Formula & Space group & Method & Result \\
\hline
Li6SrSi & R-3m & r²SCAN & conventional cell volume (hexagonal axes) 535.2 Å³; number of formula units Z 3; volume per atom 22.30 Å³ \\
tetragonal Ba$_{3}$Mn$_{9}$Sb$_{2}$As$_{6}$ & No. 119 & r2SCAN+rVV10 & conventional cell volume (40 atoms) 936.8 Å³ \\
orthorhombic ZnCd$_{2}$S$_{2}$Se & No. 44 & r²SCAN & conventional cell volume 293.0 Å³; number of formula units Z 2 \\
CaRh2GaSi & I4mm & PET-OMat-S (machine-learned potential) & conventional cell volume (Z = 2) 178.0 Å³ \\
cubic Eu$_{3}$Ni$_{4}$In$_{4}$ & No. 217 & GGA-PBEsol & conventional cell volume (22 atoms) 461.9 Å³ \\
ThOS & P4/nmm & SevenNet-0 (machine-learned potential) & conventional cell volume 108.0 Å³; number of atoms in the cell 6; volume per atom 18.00 Å³ \\
rhombohedral Na$_{2}$HfWO$_{6}$ & No. 148 & MS1 & conventional cell volume (hexagonal axes, Z = 3) 360.6 Å³ \\
tetragonal VAl$_{2}$Ge & No. 139 & r²SCAN & conventional cell volume 118.4 Å³; number of atoms in the cell 8; volume per atom 14.80 Å³ \\
Zr2W3B3 & P21/m & r²SCAN & conventional cell volume 1051 Å³; number of formula units Z 10 \\
orthorhombic Nb$_{2}$Ga$_{3}$Pd$_{3}$ & No. 21 & GGA-PBEsol & conventional cell volume 245.2 Å³; number of formula units Z 2 \\
Co2Ni2SiGe3 & Pm & DFT-LDA & conventional cell volume (8 atoms) 97.55 Å³ \\
CoZr3Ni2Si3 & P3m1 & r²SCAN & conventional cell volume 148.7 Å³; number of formula units Z 1 \\
In3Al2P2Sb3 & R3m & r²SCAN & conventional cell volume (hexagonal axes) 866.7 Å³; number of atoms in the cell 30 \\
ScCo2 & Fd-3m & r2SCAN0 & conventional cell volume (24 atoms) 369.6 Å³ \\
hexagonal TaHfVN$_{3}$ & No. 174 & BEEF-vdW & conventional cell volume (Z = 1) 67.13 Å³; volume per atom 11.19 Å³ \\
GdNiIn & P-62m & r²SCAN & conventional cell volume (Z = 3) 183.6 Å³ \\